TiCl3 (P-1, No. 2) by r2SCAN+U+rVV10 => energy of formation -1.90 eV per atom [measured: TiCl3 (phase not stated): formation enthalpy = -172.3 kcal/mol (298 K, reduction equilibria)]
TaMoCo4 (F-43m, No. 216) by DFT (r2SCAN) => wavelength (dip in reflectance) 480 nm, reflectance (dip in reflectance) 56 %
Rb7Cu3O8 (P1, No. 1) by r2SCAN with spin–orbit coupling => valence spin splitting 2 meV, conduction spin splitting 0.00 meV
K3LaSb2O6 (P-3m1, No. 164) by DFT (r2SCAN) => hole mass (in the ab plane) 2.1 m_e, hole mass (along c) 2.4 m_e
K2U3TaO12 (C2/m, No. 12) by r2SCAN+U => energy above hull 73 meV/atom, density 5.77 g/cm³
V6CrSn (Pm-3, No. 200) by DFT (r2SCAN) => mean Bader charge (V) 0.31 e, mean Bader charge (Cr) -0.58 e, mean Bader charge (Sn) -1.25 e
CaCdZn2O4 (P3m1, No. 156) by HSE06@PBE => calculated band gap 2.24 eV
Ag2ZnSiO4 (Pc, No. 7), +3% biaxial strain in the (001) plane by hybrid DFT (HSE06) => lowest optical phonon at the zone centre (negative if imaginary) 44.07 cm⁻¹
ordered ZrSe1.5S1.5(0 0 1) surface (Pm, No. 6) by band alignment in G0W0 (on r2SCAN's bands) (remark: from the mean of two unlike faces) => surface ionisation energy by G0W0 at the most stable face 6.26 eV, surface electron affinity by G0W0 4.68 eV
W2Nb2S4Te3Se (Pm, No. 6) by LAK => density of states within about 0.4 eV of the Fermi level 0.385 states/eV per atom
TlAgHfCl6 (P-31c, No. 163) by r2SCAN+rVV10 => nearest neighbours (Hf–Cl) 2.46 Å, nearest neighbours (Ag–Cl) 2.74 Å, nearest neighbours (Tl–Cl) 3.14 Å
stannite Cu2ZnSnSe4 by DFT (r2SCAN) => net moment 0.00 μB per atom
Gd2Pd2O5 (P42/m) by DFT (r2SCAN) => field gradient Vzz (Gd) 4.07 ×10²¹ V/m², field gradient's asymmetry (Gd) 0.00, quadrupole coupling size (Gd) 125 MHz, highest NQR line (Gd) 62.5 MHz
Ca4NiO6 (R-3c, No. 167), Vac_{O}, in equilibrium with the phases into which the crystal would decompose by r2SCAN with HSE06 band edges => formation energy with Fermi level at valence band top (charge +1) 0.09 eV
ScTlSnBr6 (P312), +1.5% uniaxial strain along [1-100], other dimensions held by DFT-PBEsol => calculated smallest direct gap 2.559 eV
C7H3AgN2O2S (P2_1/c, No. 14) by r2SCAN+rVV10 => distance to the next valence band 0.00 eV
In2MoTeO8 (Cmmm, No. 65) by DFT (r2SCAN) => energy of formation -1.67 eV per atom
GdRhTe (F-43m) by DFT (r2SCAN) => bulk modulus 103 GPa
Tl2Cu2NpS4 (C2/m, No. 12) by DFT (r2SCAN) => field gradient Vzz (Tl) -3.88 ×10²¹ V/m², field gradient's asymmetry (Tl) 0.09, field gradient Vzz (Cu) -1.11 ×10²¹ V/m², field gradient's asymmetry (Cu) 0.43, quadrupole coupling size (Cu) 5.90 MHz, highest NQR line (Cu) 3.04 MHz
Yb5CuSn3 (P6_3/mcm, No. 193) by DFT (r2SCAN) => states at the Fermi level 2.16 per eV per atom
MgRhCuAu (Pmmm, No. 47) by DFT (r2SCAN) => plasma frequency 5.43 eV, rms Fermi velocity 5.36 ×10⁵ m/s, resistivity times mean free path 10.1 ×10⁻¹⁶ Ω m², lowest plasma frequency 4.99 eV, highest plasma frequency 5.90 eV, resistivity times mean free path along best axis 9.84 ×10⁻¹⁶ Ω m²
Ra2HgF6 (Immm) by hybrid DFT (HSE06) => calculated least direct gap 4.92 eV, calculated band gap with spin-orbit coupling 4.74 eV, calculated least direct gap with spin-orbit coupling 4.75 eV
MoO(PO4) (P4/n) by r2SCAN+U+rVV10 => nearest neighbours (P–O) 1.53 Å, nearest neighbours (Mo–O) 1.68 Å
Bi4CoAl7O18 (P2, No. 3) by r2SCAN+U => energy of formation -2.56 eV per atom